crystal  space group  case  method  remark  result  expt.
CaBiO2Cl  No. 11  -  r2SCAN  -  Frohlich constant for electrons 3.30; electron polaron binding energy 150 meV; effective mass of the electron polaron 2.0 m_0; Fröhlich electron-phonon coupling parameter for holes 4.33; hole-polaron binding energy Eb 200 meV; hole-polaron mass m_pol 4.8 m_0  -
Pr4SiSe3  No. 139  -  r2SCAN  -  300 K resistivity of 8-nm-wide square nanowires from r2SCAN, corrected for spin-orbit interaction where applicable 40.6 micro-ohm cm; Drude momentum relaxation time of electrons at 300 K in r2SCAN, with any spin-orbit coupling correction included 10.9 fs; electrical resistivity due to phonon scattering at 77 K in the Ziman approximation, using r2SCAN with any correction for spin-orbit interaction 4.65 micro-ohm cm; unscreened plasma frequency (r2SCAN, spin-orbit corrected where applicable) 4.07 eV; phonon-limited temperature coefficient of resistivity α (300 K) 0.357 % per K; maximum-to-minimum directional resistivity ratio from r2SCAN with any spin-orbit coupling correction 1.58  -
SrMgP3O2N5  No. 14  antisite N on the O sublattice (N_O), 4e site, x = 0.21, y = 0.09, z = 0.13, in the growth limit that most favours the defect  r2SCAN with HSE06 band edges  -  defect formation energy at the valence band maximum (q = 0) 2.23 eV; defect formation energy at the valence band maximum (q = -1) 3.34 eV  -
Ti3S4  C2/m  -  r2SCAN  -  bulk resistivity times mean free path along the axis where the product is largest 34.7 ×10⁻¹⁶ Ω m²; spin polarization of the current -15 %  -
MoP4  No. 15  -  r2SCAN  -  elastic constant C44 69.6 GPa; elastic constant C55 85.4 GPa; elastic constant C66 163 GPa; elastic constant C15 17.0 GPa; elastic constant C25 -12.0 GPa; elastic constant C35 28.4 GPa  -
Sc2PdS(010) surface  No. 63  -  r2SCAN+rVV10  -  surface energy 0.88 J/m2  -
Mg8RhGe2  C2/m  -  r2SCAN  -  elastic constant C11 102 GPa; elastic constant C12 32.2 GPa; elastic constant C13 24.8 GPa; elastic constant C22 105 GPa; elastic constant C23 41.6 GPa; elastic constant C33 109 GPa  -
Nd4Al2O9  No. 14  -  HSE06  4f levels left out  calculated direct band gap 5.58 eV  -
NZP-type CsHf2(PO4)3  -  -  r2SCAN  -  calculated Eg^dir (with SOC) 5.85 eV  -
HfTi2N4  No. 63  -  r2SCANh  -  magnetic moment 0.00 μ_B/atom  -
white tin (Sn)  -  -  r2SCAN  -  elastic constant C11 81.5 GPa; elastic constant C12 48.6 GPa; elastic constant C13 33.8 GPa; elastic constant C33 91.9 GPa; elastic constant C44 26.7 GPa; elastic constant C66 30.8 GPa  C11 75.29 GPa (white tin, single crystal, 288 K), C12 58.5 GPa (β (white tin), tetragonal, single crystal, 301 K, adiabatic), C13 35.78 GPa (β-Sn (white), 300 K), C33 90.7 GPa (β (body-centered tetragonal)), C44 22 GPa (tetragonal, single crystal, 293 K), C66 23 GPa (single crystal, ultrasonic)
Sr2AuTe  No. 63  -  r2SCAN+rVV10  -  Fermi-level density of states g(EF) in the presence of SOC 0.51 per eV per atom  -